Simulation summary

Ti6V2Mo (P-1) / r2SCAN / quadrupole coupling size (Mo): 5.26 MHz / highest NQR line (Mo): 1.47 MHz